## Ca2Pd2Zn (Immm)
r2SCAN meta-GGA results
remark: metallic, and in good metals electrons carry most of the heat
electronic thermal conductivity from the Wiedemann–Franz law at room temperature: 79 W/mK
bulk-to-shear modulus ratio: 2.37
longitudinal wave speed c_L: 4.37 km s⁻¹
shear wave velocity: 2.27 km s⁻¹
average acoustic velocity: 2.55 km s⁻¹
Debye temperature (Θ_D): 274 K
minimal lattice thermal conductivity (k_min): 0.65 W/mK

## TaW (Cmmm)
r2SCAN meta-GGA results
remark: metallic, and in good metals electrons carry most of the heat
electronic thermal conductivity from the Wiedemann–Franz law at room temperature: 96 W/mK
bulk-to-shear modulus ratio: 3.32
longitudinal wave speed c_L: 4.46 km s⁻¹
shear wave velocity: 2.07 km s⁻¹
average acoustic velocity: 2.33 km s⁻¹
Debye temperature (Θ_D): 271 K
minimal lattice thermal conductivity (k_min): 0.73 W/mK

## GdRu2Si2 (I4/mmm)
r2SCAN meta-GGA results
remark: metallic, and in good metals electrons carry most of the heat
electronic thermal conductivity at room temperature from the Wiedemann–Franz law (PBEsol): 46 W/mK
bulk-to-shear modulus ratio: 1.79
longitudinal wave speed c_L: 5.73 km s⁻¹
shear wave velocity: 3.24 km s⁻¹
average acoustic velocity: 3.61 km s⁻¹
Debye temperature (Θ_D): 420 K
minimal lattice thermal conductivity (k_min): 1.0 W/mK

## ZrRu2 (P63/mmc)
r2SCAN meta-GGA results
remark: metallic, and in good metals electrons carry most of the heat
electronic thermal conductivity from the Wiedemann–Franz law at room temperature: 6.3 W/mK
bulk-to-shear modulus ratio: 3.45
longitudinal wave speed c_L: 5.70 km s⁻¹
shear wave velocity: 2.61 km s⁻¹
average acoustic velocity: 2.94 km s⁻¹
Debye temperature (Θ_D): 345 K
minimal lattice thermal conductivity (k_min): 0.94 W/mK

## Ba2Au (P-3m1)
r2SCAN+rVV10 results
remark: metallic, and in good metals electrons carry most of the heat
electronic thermal conductivity at room temperature from the Wiedemann–Franz law (r2SCAN): 21 W/mK
bulk-to-shear modulus ratio: 2.30
longitudinal wave speed c_L: 2.00 km s⁻¹
shear wave velocity: 1.05 km s⁻¹
average acoustic velocity: 1.17 km s⁻¹
Debye temperature (Θ_D): 96 K
minimal lattice thermal conductivity (k_min): 0.17 W/mK

## LaY2Cu2Al7 (R-3m)
r2SCAN meta-GGA results
remark: metallic, and in good metals electrons carry most of the heat
electronic thermal conductivity from the Wiedemann–Franz law at room temperature: 31 W/mK
bulk-to-shear modulus ratio: 1.34
longitudinal wave speed c_L: 6.28 km s⁻¹
shear wave velocity: 3.84 km s⁻¹
average acoustic velocity: 4.24 km s⁻¹
Debye temperature (Θ_D): 475 K
minimal lattice thermal conductivity (k_min): 1.1 W/mK

## Co2GaAl (P4/mmm)
r2SCAN meta-GGA results
remark: metallic, and in good metals electrons carry most of the heat
electronic thermal conductivity from the Wiedemann–Franz law at room temperature: 150 W/mK
bulk-to-shear modulus ratio: 1.52
longitudinal wave speed c_L: 6.53 km s⁻¹
shear wave velocity: 3.87 km s⁻¹
average acoustic velocity: 4.28 km s⁻¹
Debye temperature (Θ_D): 565 K
minimal lattice thermal conductivity (k_min): 1.6 W/mK

## 1T-ZrTe2
r2SCAN+rVV10 results
remark: metallic, and in good metals electrons carry most of the heat
PBEsol+SOC carrier thermal conductivity LσT at room temperature: 13 W/mK
bulk-to-shear modulus ratio: 1.33
longitudinal wave speed c_L: 2.97 km s⁻¹
shear wave velocity: 1.82 km s⁻¹
average acoustic velocity: 2.01 km s⁻¹
Debye temperature (Θ_D): 190 K
minimal lattice thermal conductivity (k_min): 0.37 W/mK

## rhombohedral Ni3Se2 (R32)
r2SCAN meta-GGA results
remark: metallic, and in good metals electrons carry most of the heat
electronic thermal conductivity from the Wiedemann–Franz law at room temperature: 44 W/mK
bulk-to-shear modulus ratio: 2.18
longitudinal wave speed c_L: 5.03 km s⁻¹
shear wave velocity: 2.68 km s⁻¹
average acoustic velocity: 3.00 km s⁻¹
Debye temperature (Θ_D): 363 K
minimal lattice thermal conductivity (k_min): 0.96 W/mK

## Rh2GeSb (Pmc21)
r2SCAN meta-GGA results
remark: metallic, and in good metals electrons carry most of the heat
electronic thermal conductivity from the Wiedemann–Franz law at room temperature: 32 W/mK
bulk-to-shear modulus ratio: 2.01
longitudinal wave speed c_L: 5.12 km s⁻¹
shear wave velocity: 2.80 km s⁻¹
average acoustic velocity: 3.12 km s⁻¹
Debye temperature (Θ_D): 361 K
minimal lattice thermal conductivity (k_min): 0.90 W/mK

## Zr6C5O (C2/m)
r2SCAN meta-GGA results
remark: metallic, and in good metals electrons carry most of the heat
electronic thermal conductivity from the Wiedemann–Franz law at room temperature: 45 W/mK
bulk-to-shear modulus ratio: 1.32
longitudinal wave speed c_L: 8.28 km s⁻¹
shear wave velocity: 5.08 km s⁻¹
average acoustic velocity: 5.61 km s⁻¹
Debye temperature (Θ_D): 712 K
minimal lattice thermal conductivity (k_min): 1.9 W/mK

## Ni3Pt4Al (I4/mmm)
r2SCAN meta-GGA results
remark: metallic, and in good metals electrons carry most of the heat
electronic thermal conductivity at room temperature from the Wiedemann–Franz law (PBEsol): 43 W/mK
bulk-to-shear modulus ratio: 2.42
longitudinal wave speed c_L: 4.75 km s⁻¹
shear wave velocity: 2.45 km s⁻¹
average acoustic velocity: 2.74 km s⁻¹
Debye temperature (Θ_D): 344 K
minimal lattice thermal conductivity (k_min): 0.95 W/mK

## Nb2SnC MAX phase
r2SCAN meta-GGA results
remark: metallic, and in good metals electrons carry most of the heat
electronic thermal conductivity from the Wiedemann–Franz law at room temperature: 42 W/mK
bulk-to-shear modulus ratio: 2.04
longitudinal wave speed c_L: 5.85 km s⁻¹
shear wave velocity: 3.18 km s⁻¹
average acoustic velocity: 3.55 km s⁻¹
Debye temperature (Θ_D): 420 K
minimal lattice thermal conductivity (k_min): 1.1 W/mK
measured: Debye temperature 324 K (211 MAX phase, calorimetric)

## TiTa2Si6 (C222)
r2SCAN meta-GGA results
remark: metallic, and in good metals electrons carry most of the heat
electronic thermal conductivity from the Wiedemann–Franz law at room temperature: 52 W/mK
bulk-to-shear modulus ratio: 1.21
longitudinal wave speed c_L: 7.14 km s⁻¹
shear wave velocity: 4.48 km s⁻¹
average acoustic velocity: 4.93 km s⁻¹
Debye temperature (Θ_D): 606 K
minimal lattice thermal conductivity (k_min): 1.5 W/mK

## RuCuZn2 (P4/mmm)
r2SCAN meta-GGA results
remark: metallic, and in good metals electrons carry most of the heat
electronic thermal conductivity from the Wiedemann–Franz law at room temperature: 88 W/mK
bulk-to-shear modulus ratio: 2.23
longitudinal wave speed c_L: 5.41 km s⁻¹
shear wave velocity: 2.87 km s⁻¹
average acoustic velocity: 3.20 km s⁻¹
Debye temperature (Θ_D): 407 K
minimal lattice thermal conductivity (k_min): 1.1 W/mK

## FeCo4Ni4 (I4/mmm)
r2SCAN meta-GGA results
remark: metallic, and in good metals electrons carry most of the heat
electronic thermal conductivity at room temperature from the Wiedemann–Franz law (PBEsol): 330 W/mK
bulk-to-shear modulus ratio: 2.59
longitudinal wave speed c_L: 6.01 km s⁻¹
shear wave velocity: 3.03 km s⁻¹
average acoustic velocity: 3.40 km s⁻¹
Debye temperature (Θ_D): 459 K
minimal lattice thermal conductivity (k_min): 1.4 W/mK